Simulation summary

Crystal  Symmetry  Theory  Remark  Pugh's ratio B/G  P-wave velocity V_P [km s⁻¹]  Transverse speed of sound [km s⁻¹]  Average elastic wave velocity v_m [km s⁻¹]  Debye temperature (Θ_D) [K]  κ_L,min [W/m·K]
tetragonal SrAu2SnGe  P4/nmm, #129  r²SCAN  metallic, and in good metals electrons carry most of the heat  2.99  3.35  1.61  1.81  189  0.45
monoclinic SrCa4P8  C2/m, #12  r²SCAN  -  1.37  6.26  3.81  4.21  440  0.95
cubic Ba2ScPuO6  Fm-3m, #225  r²SCAN  -  1.94  5.71  3.16  3.52  423  1.1
monoclinic MnSiO3  C2/c, #15  r2SCAN+U  -  2.00  6.43  3.52  3.92  516  1.5
tetragonal Ag3Au4Al  P4/mmm, #123  r²SCAN  metallic, and in good metals electrons carry most of the heat  4.77  3.43  1.39  1.58  182  0.52
BaNiIn2  Cmcm  r²SCAN  metallic, and in good metals electrons carry most of the heat  1.92  3.42  1.90  2.11  213  0.46
monoclinic BaGeV2O8  C2/m, #12  r²SCAN  -  1.66  5.12  2.96  3.29  400  1.0
triclinic Rb2SiP4O13  P-1, #2  r²SCAN  -  1.44  4.68  2.81  3.11  384  0.99
orthorhombic ZrNb2Mo  Immm, #71  r²SCAN  metallic, and in good metals electrons carry most of the heat  3.68  5.09  2.27  2.56  289  0.77
triclinic C11H15N3O5  P-1, #2  r2SCAN+rVV10  -  2.76  3.97  1.96  2.20  319  1.0
Zr2Ni9Zn  P4/mmm  r²SCAN  metallic, and in good metals electrons carry most of the heat  2.22  5.85  3.10  3.47  448  1.3
hexagonal Hf2PdP2  P63/mmc, #194  r²SCAN  metallic, and in good metals electrons carry most of the heat  2.75  4.92  2.43  2.73  317  0.83
rhombohedral Eu3Pt7B2  R-3m, #166  r²SCAN  metallic, and in good metals electrons carry most of the heat  2.26  4.04  2.13  2.38  276  0.70
CaFeIrC2  Cm  r²SCAN  metallic, and in good metals electrons carry most of the heat  2.49  4.56  2.33  2.61  327  0.91
tetragonal NpFe2Si2  I4/mmm, #139  r²SCAN  metallic, and in good metals electrons carry most of the heat  1.65  4.77  2.76  3.06  364  0.91
Na2ZrMo3O12  C2/c  r²SCAN  -  1.85  4.55  2.55  2.84  364  1.0